First-principles data

| Compound | Space group | Method | Result |
|---|---|---|---|
| Sc6SbP3S2 | C2/m | r2SCAN | mean Bader atomic volume of scandium 10.9 Å^3; mean Bader atomic volume of antimony 33.3 Å^3; mean Bader atomic volume of phosphorus 27.6 Å^3; mean Bader atomic volume of sulfur 26.6 Å^3 |
| orthorhombic ScZr₃Ir₂ | Pmc2₁, #26 | r2SCAN | mean Bader atomic volume of scandium 12.0 Å^3; mean Bader atomic volume of zirconium 15.3 Å^3; mean Bader atomic volume of iridium 32.4 Å^3 |
| tetragonal Sr₂MnMoO₆ | I4/m, #87 | r2SCAN+U | mean Bader atomic volume of strontium 16.1 Å^3; mean Bader atomic volume of manganese 9.1 Å^3; mean Bader atomic volume of molybdenum 8.2 Å^3; mean Bader atomic volume of oxygen 13.1 Å^3 |
| tetragonal Sc₃Ir₂Cu | P4/mmm, #123 | r2SCAN | mean Bader atomic volume of scandium 10.1 Å^3; mean Bader atomic volume of iridium 24.6 Å^3; mean Bader atomic volume of copper 20.9 Å^3 |
| trigonal CsPr(SeO₄)₂ | P-3, #147 | r2SCAN | mean Bader atomic volume of cesium 37.9 Å^3; mean Bader atomic volume of praseodymium 18.2 Å^3; mean Bader atomic volume of selenium 8.6 Å^3; mean Bader atomic volume of oxygen 19.3 Å^3 |
| monoclinic AcPuN₂Br | P2₁/m, #11 | r2SCAN | mean Bader atomic volume of actinium 25.3 Å^3; mean Bader atomic volume of plutonium 21.6 Å^3; mean Bader atomic volume of nitrogen 16.6 Å^3; mean Bader atomic volume of bromine 41.9 Å^3 |
| Au3InSn | Pmmn | r2SCAN | mean Bader atomic volume of gold 22.6 Å^3; mean Bader atomic volume of indium 18.7 Å^3; mean Bader atomic volume of tin 19.9 Å^3 |
| monoclinic Sc₂Nb₄Ga₃C₃ | C2/c, #15 | r2SCAN | mean Bader atomic volume of scandium 11.0 Å^3; mean Bader atomic volume of niobium 14.0 Å^3; mean Bader atomic volume of gallium 21.9 Å^3; mean Bader atomic volume of carbon 12.6 Å^3 |
| Ga7BN8 | Cm | r2SCAN | mean Bader atomic volume of gallium 9.0 Å^3; mean Bader atomic volume of boron 2.2 Å^3; mean Bader atomic volume of nitrogen 13.0 Å^3 |
| hexagonal ScZnIn | P6₃mc, #186 | r2SCAN | mean Bader atomic volume of scandium 12.9 Å^3; mean Bader atomic volume of zinc 20.2 Å^3; mean Bader atomic volume of indium 27.2 Å^3 |
| orthorhombic CaCuScSe₃ | Cmcm, #63 | r2SCAN | mean Bader atomic volume of calcium 14.1 Å^3; mean Bader atomic volume of copper 13.6 Å^3; mean Bader atomic volume of scandium 10.8 Å^3; mean Bader atomic volume of selenium 30.3 Å^3 |
| Ti5P2Te4 | R-3m | r2SCAN+rVV10 | mean Bader atomic volume of titanium 10.6 Å^3; mean Bader atomic volume of phosphorus 22.4 Å^3; mean Bader atomic volume of tellurium 31.8 Å^3 |
| SnTe2 | P63mc | r2SCAN+rVV10 | mean Bader atomic volume of tin 21.2 Å^3; mean Bader atomic volume of tellurium 36.9 Å^3 |
| Y2Rh3Al | R-3m | r2SCAN | mean Bader atomic volume of yttrium 14.9 Å^3; mean Bader atomic volume of rhodium 23.1 Å^3; mean Bader atomic volume of aluminum 7.7 Å^3 |
| tetragonal ordered Hf₂.₅Ti₀.₅Ru₂ | P4/mmm, #123 | r2SCAN | mean Bader atomic volume of hafnium 14.6 Å^3; mean Bader atomic volume of titanium 15.8 Å^3; mean Bader atomic volume of ruthenium 21.4 Å^3 |
| Sc4PbC2S | P-6m2 | r2SCAN | mean Bader atomic volume of scandium 10.4 Å^3; mean Bader atomic volume of lead 34.6 Å^3; mean Bader atomic volume of carbon 18.5 Å^3; mean Bader atomic volume of sulfur 23.3 Å^3 |
| monoclinic Pt₃Si | - | r2SCAN | mean Bader atomic volume of platinum 17.4 Å^3; mean Bader atomic volume of silicon 7.5 Å^3 |
| triclinic Sr₄Y₃F₁₇ | P1, #1 | r2SCAN | mean Bader atomic volume of strontium 16.0 Å^3; mean Bader atomic volume of yttrium 11.4 Å^3; mean Bader atomic volume of fluorine 13.3 Å^3 |
| hexagonal AlHf₃N₂ | P6₃/mmc, #194 | r2SCAN | mean Bader atomic volume of aluminum 21.4 Å^3; mean Bader atomic volume of hafnium 13.5 Å^3; mean Bader atomic volume of nitrogen 11.8 Å^3 |
| tetragonal Ta₃Ga | I-4, #82 | r2SCAN | mean Bader atomic volume of tantalum 17.4 Å^3; mean Bader atomic volume of gallium 17.3 Å^3 |
| tetragonal Ni₅Zn₂Sn | I4/mmm, #139 | r2SCAN | mean Bader atomic volume of nickel 11.9 Å^3; mean Bader atomic volume of zinc 11.1 Å^3; mean Bader atomic volume of tin 15.0 Å^3 |
| monoclinic CsFePO₄ | P2₁, #4 | r2SCAN+U | mean Bader atomic volume of cesium 35.5 Å^3; mean Bader atomic volume of iron 12.3 Å^3; mean Bader atomic volume of phosphorus 2.8 Å^3; mean Bader atomic volume of oxygen 16.7 Å^3 |
| CaNi3Al2 | P6/mmm | r2SCAN | mean Bader atomic volume of calcium 13.1 Å^3; mean Bader atomic volume of nickel 20.0 Å^3; mean Bader atomic volume of aluminum 8.2 Å^3 |
| rhombohedral CaC₂ | R-3m, #166 | r2SCAN | mean Bader atomic volume of calcium 13.3 Å^3; mean Bader atomic volume of carbon 18.7 Å^3 |
| orthorhombic La₄O₄(PO₄)Cl | Pmn2₁, #31 | r2SCAN | mean Bader atomic volume of lanthanum 19.5 Å^3; mean Bader atomic volume of phosphorus 2.8 Å^3; mean Bader atomic volume of oxygen 14.7 Å^3; mean Bader atomic volume of chlorine 32.1 Å^3 |
| Pd4PtCu3 | Immm | r2SCAN | mean Bader atomic volume of palladium 15.0 Å^3; mean Bader atomic volume of platinum 17.1 Å^3; mean Bader atomic volume of copper 10.9 Å^3 |
| triclinic C₅H₁₅B₁₀IO₂ | P-1, #2 | r2SCAN+rVV10 | mean Bader atomic volume of carbon 8.6 Å^3; mean Bader atomic volume of hydrogen 9.3 Å^3; mean Bader atomic volume of boron 6.0 Å^3; mean Bader atomic volume of oxygen 16.3 Å^3; mean Bader atomic volume of iodine 50.6 Å^3 |
| tetragonal Sc₃Ga₄ | I4/mmm, #139 | r2SCAN | mean Bader atomic volume of scandium 12.3 Å^3; mean Bader atomic volume of gallium 24.1 Å^3 |
| hexagonal In₂Se | P6₃/mmc, #194 | r2SCAN+rVV10 | mean Bader atomic volume of indium 25.6 Å^3; mean Bader atomic volume of selenium 31.1 Å^3 |
| hexagonal Gd₂Mn₃Cu₉P₇ | P-6, #174 | r2SCAN | mean Bader atomic volume of gadolinium 16.2 Å^3; mean Bader atomic volume of manganese 11.1 Å^3; mean Bader atomic volume of copper 11.7 Å^3; mean Bader atomic volume of phosphorus 18.2 Å^3 |
| hexagonal Cu₃Au₃Zn | P6₃/m, #176 | r2SCAN | mean Bader atomic volume of copper 11.4 Å^3; mean Bader atomic volume of gold 18.6 Å^3; mean Bader atomic volume of zinc 11.1 Å^3 |
| orthorhombic CoCrSe₂ | Pmm2, #25 | r2SCAN+rVV10 | mean Bader atomic volume of cobalt 13.4 Å^3; mean Bader atomic volume of chromium 11.9 Å^3; mean Bader atomic volume of selenium 28.5 Å^3 |